{"compound": "ErCl2(1 0 0) surface", "space_group": "F-43m", "method": "r2SCAN+D4", "surface energy [J/m²]": 0.42}
{"compound": "LiWP2O7(2 0 -1) surface", "space_group": "C2", "method": "r2SCAN+U", "remark": "may be polar", "surface energy [J/m²]": 1.07}
{"compound": "Sc2Rh5ZnB2(1 1 0) surface", "space_group": "P4/mbm", "system": "terminated by half a layer of Zn over ScRh2", "method": "DFT-r2SCAN", "surface energy [J/m²]": 2.11}
{"compound": "Nb6InSb(1 1 1) surface", "space_group": "Pm-3", "method": "DFT-r2SCAN", "surface energy [J/m²]": 2.04}
{"compound": "KBH4", "space_group": "P42/nmc", "system": "(001) surface, 6.5 Å film", "method": "DFT (LDA)", "surface energy [J/m²]": 0.18}
{"compound": "LaAuS2", "space_group": "Pmma", "system": "(001) surface, 17.3 Å film", "method": "PET-MAD-S 1.6 (machine-learned potential)", "surface energy [J/m²]": 0.32}
{"compound": "Sc4As3(0001) surface", "space_group": "R-3m", "method": "r2SCAN+rVV10", "surface energy [J/m²]": 1.00}
{"compound": "Ba(SCN)2(1 0 0) surface", "space_group": "C2/c", "system": "terminated by S over C", "method": "DFT-r2SCAN", "surface energy [J/m²]": 0.18}
{"compound": "LaPdSi", "space_group": "I41md", "system": "(110) surface, 12.0 Å film", "method": "PET-OMAD-S (machine-learned potential)", "surface energy [J/m²]": 0.98}
{"compound": "Zr4NbTe4(2 1 0) surface", "space_group": "I4/m", "method": "DFT-r2SCAN", "surface energy [J/m²]": 0.55}
{"compound": "CuGaGeSiAs2P2(2 0 -3) surface", "space_group": "P1", "method": "DFT-r2SCAN", "remark": "may be polar", "surface energy [J/m²]": 0.88}
{"compound": "HfSe(0001) surface", "space_group": "P-6m2", "system": "terminated by half a layer of Se over Hf", "method": "DFT-r2SCAN", "surface energy [J/m²]": 1.47}